HSEsol predicts that orthorhombic bixbyite manganese sesquioxide (remark: in its own antiferromagnetic order) has a magnetic moment of 0.00 μB/formula unit. r2SCAN predicts that TiBeB [Imma] has a magnetic moment of 0.00 μB per formula unit.